Computed values

crystal; space group; functional; remark; result
TaNi2Pt; I-4m2; r²SCAN; -; "permittivity at 633 nm (ε1) 20; permittivity at 633 nm (ε2) 25"
Fe3CoPtNi; P4mm; DFT-LDA; -; "density of states within about 0.2 eV of the Fermi level 1.024 states/eV per atom; spin polarisation near the Fermi level -62.85 %; largest spin moment on one atom 2.770 μB"
Ba2Pd6Bi; C2/m; r²SCAN; -; "permittivity at 633 nm (ε1) -1.4; permittivity at 633 nm (ε2) 14"
cubic FeCo(110) covered by cubic boron nitride (110); -; r2SCAN+rVV10; this method missed its lab check; electronic permittivity of the film along the normal 4.48